Simulation summary

We ran r2SCAN on rhombohedral YbFr$_{3}$F$_{6}$ (R-3m, rhombohedral) and found that its total magnetic moment per formula unit is 1.0 μB.
When monoclinic TiMgLuH$_{7}$ (C2/m, monoclinic) is calculated with r2SCAN+rVV10, the net magnetic moment is 0.01 μB/formula unit.
We ran r2SCAN on triclinic In$_{3}$ZnAsS$_{4}$ (P1, triclinic) and found that its net magnetic moment is 0.00 μB/formula unit.
When HfIrSi (P-62m) is calculated with r2SCAN, the magnetic moment per formula unit is 0.00 μB.
When Rh2MnAl (Fm-3m) is calculated with PBE, the total spin moment is 0.00 μB per formula unit.
We ran r2SCAN on cubic Sn$_{17}$Ba$_{2}$ (Fd-3m, cubic) and found that its net magnetic moment per f.u. is 0.00 Bohr magnetons.
When hexagonal Ga$_{9}$Ti$_{30}$CsC$_{18}$O$_{6}$ (P-62m, hexagonal) is calculated with r2SCAN, the magnetic moment is 0.00 μB per formula unit.
We ran r2SCAN on trigonal U$_{4}$Li$_{3}$O$_{12}$ (P312, trigonal) (remark: the magnetic order is undecided) and found that its net magnetic moment is 1.00 μB/formula unit.
We ran r2SCAN on hexagonal IrB (P-6m2, hexagonal) and found that its total spin moment is 0.00 μB per formula unit.
When monoclinic Zn$_{3}$Cr$_{4}$Zr$_{2}$N$_{3}$ (C2/c, monoclinic) is calculated with r2SCAN, the total moment μ$_{tot}$ is 0.00 μB per formula unit.
We ran HSE06 on antiperovskite Co$_{4}$N and found that its total spin moment is 6.97 μB per formula unit.
We ran HSE06 on cubic Mn$_{4}$N (Pm-3m, cubic) and found that its total spin moment is 13.30 μB per formula unit.
When Rh2O3 (R-3c) is calculated with r2SCAN+U, the magnetic moment per formula unit is 0.00 μB.
When monoclinic Fe$_{2}$P$_{2}$O$_{7}$ (C2/m, monoclinic) is calculated with PBEsol+U (remark: other calculations of this phase find no net moment), the magnetic moment is 8.00 μB/formula unit.
We ran mBEEF on rhombohedral CoSi (R-3m, rhombohedral) (remark: another spin order may be lower) and found that its total magnetic moment per formula unit is 0.91 μB.
We ran r2SCAN+U on tetragonal NiGeTaO$_{6}$ (P4$_{2}$nm, tetragonal) and found that its total magnetic moment is 1.00 μB per formula unit.
We ran r2SCAN+rVV10 on NbSi2CN3 (P3m1) and found that its total spin moment per formula unit is 0.00 μB.
When YbHg2In (Fm-3m) is calculated with r2SCAN+rVV10, the net magnetic moment is 0.00 μB/formula unit.
When orthorhombic AlYSi (Cmcm, orthorhombic) is calculated with r2SCAN, the total magnetic moment is 0.00 μB per formula unit.
We ran r2SCAN+rVV10 on trigonal In$_{2}$Li$_{5}$Te (P3m1, trigonal) and found that its total spin moment is 0.00 μB/formula unit.
We ran r2SCAN+rVV10 on Cs2BrCl5 (R-3m) and found that its total moment μ$_{tot}$ is 0.00 μB per formula unit.
We ran vdW-DF-C09 on tetragonal Co$_{7}$Mn (P4/mmm, tetragonal) (remark: another spin order may be lower) and found that its magnetic moment per formula unit is 10.02 μB.
When monoclinic CoLu$_{4}$Cl$_{5}$ (C2/m, monoclinic) is calculated with r2SCAN+rVV10, the magnetic moment is 0.00 μB per formula unit.
We ran r2SCANh on orthorhombic Mo$_{7}$Ga$_{16}$SeO$_{48}$ (Fmmm, orthorhombic) and found that its net magnetic moment is 0.00 μB/formula unit.
We ran LAK on rhombohedral YKO$_{2}$ (R-3m, rhombohedral) and found that its net magnetic moment is 0.00 μB/formula unit.
We ran r2SCAN+rVV10 on orthorhombic Ru$_{3}$P$_{4}$ (Pbam, orthorhombic) and found that its total magnetic moment is 0.00 μB per formula unit.
We ran r2SCAN on BaCa2O3 (P3) and found that its magnetic moment per formula unit is 0.00 μB.
When hexagonal TaHgS$_{2}$ (P-6m2, hexagonal) is calculated with r2SCAN+rVV10, the net moment per formula unit is 0.00 μB.
When KVMoO6 (R3m) is calculated with r2SCAN+rVV10, the magnetic moment is 0.00 μB per formula unit.
When rhombohedral HfBiFeCaO$_{6}$ (R3, rhombohedral) is calculated with RS-DDH (remark: not the ground state), the net magnetic moment is 5.0 μB/formula unit.
When tetragonal GaCaBa (I4mm, tetragonal) is calculated with r2SCAN, the total spin moment is 0.00 μB per formula unit.
We ran r2SCAN on tetragonal GaCoRuV (P4mm, tetragonal) (remark: another spin order may be lower) and found that its total magnetic moment is 1.21 μB per formula unit.